First-principles data

Formula; Space group; Method; Result
Al3Sc5O12; Ia-3d, #230; r2SCAN; "conventional cell volume 1726 Å³; number of atoms in the cell 160"
Pb5S4Se; R-3m, #166; r²SCAN+rVV10; "cell volume V (hexagonal axes) 802.2 Å³; number of formula units Z 3"
C15 LaRh2; Fd-3m; RPBE; "volume of the conventional unit cell (24 atoms) 467.3 Å³; volume per atom 19.47 Å³"
BiSbSe3; R3m; PET-MAD-S 1.6+D3(BJ) (machine-learned potential); volume of the conventional unit cell (hexagonal axes, 15 atoms) 418.3 Å³
In3Al2P3As2; Imm2; r2SCAN; unit cell volume (20 atoms) 489.9 Å³
InAl3SbTe3; Immm, #71; PBEsol; unit cell volume (Z = 2) 402.6 Å³
rubidium germanium chloride (RbGeCl3); P21/m, #11; HSEsol; unit cell volume (Z = 2) 303.5 Å³
TiSc2BaO6; Imm2, #44; rigid-ion Morse (force field); unit-cell volume (20 atoms) 257.3 Å³
CuCo3; Pmmn, #59; SevenNet-l3i5 (machine-learned potential); "cell volume 88.69 Å³; number of formula units Z 2"
ordered Sr0.75Ca0.25Ge; Cm, #8; MACE-MPA-0 (machine-learned potential); "unit cell volume 451.0 Å³; number of atoms in the cell 16"
Fe3CrP4; Pm, #6; r2SCAN; "cell volume V 93.52 Å³; number of atoms in the cell 8"
MgZn4O5; Immm; r2SCAN; "unit cell volume 193.6 Å³; number of formula units Z 2"
Y4FeTaO10; Pmc21; r²SCAN+U; cell volume V (32 atoms) 423.4 Å³
SnZrSr2O6; Fm-3m, #225; r2SCAN; unit cell volume (40 atoms) 552.0 Å³
TiLaTlO4; P4/nmm, #129; HSE06; cell volume V (14 atoms) 218.3 Å³
hafnium monosilicide (HfSi); Cmmm, #65; PBE; "cell volume V 70.70 Å³; number of atoms in the cell 4"
Ta6SrO16; Cm, #8; r²SCANh; "volume of the unit cell 588.8 Å³; number of atoms in the cell 46"
TmCaCsCl6; P312, #149; r²SCAN+rVV10; "volume of the unit cell (Z = 1) 313.1 Å³; volume per atom 34.79 Å³"
Cd2Ba2SeS3O16; P1, #1; PBEsol; "conventional cell volume 327.8 Å³; number of formula units Z 1; volume per atom 13.66 Å³"
NbAl5; P6322; PET-OMat-S (machine-learned potential); cell volume (Z = 2) 195.7 Å³
In2AuPd; P-3m1, #164; LDA; "unit cell volume 80.32 Å³; number of formula units Z 1"
NiAs-type SnCu; P63/mmc; HSEsol; "volume of the conventional unit cell 72.73 Å³; number of formula units Z 2"
Cs2CuScCl6; P-3m1; PBE; "unit-cell volume (10 atoms) 292.0 Å³; volume per atom 29.20 Å³"
Cd2SO; P4/mmm; LDA; volume of the conventional unit cell (Z = 1) 63.12 Å³
Bi3Rb3Te2SSe3; Cm, #8; r2SCAN; "volume of the unit cell 816.1 Å³; number of formula units Z 2; volume per atom 34.01 Å³"
sulvanite Cu3NbS4; P-43m; optB88-vdW; conventional cell volume (Z = 1) 166.3 Å³
Ti2ScN; Cmmm, #65; r2SCAN; "volume of the conventional unit cell (Z = 2) 121.0 Å³; volume per atom 15.12 Å³"
bixbyite-type ferric oxide; -; r2SCAN; unit-cell volume (80 atoms) 824.0 Å³
In3Ni2Sr; P6/mmm, #191; LAK; "unit-cell volume (Z = 1) 134.2 Å³; volume per atom 22.36 Å³"
Sc3Bi2Se; Immm; OFR2; unit-cell volume (12 atoms) 290.5 Å³
KSnH; Ama2; BLYP; "unit cell volume 366.8 Å³; number of formula units Z 4"
InNbHf2C; P4/mmm, #123; LDA; "unit cell volume 84.33 Å³; number of formula units Z 1"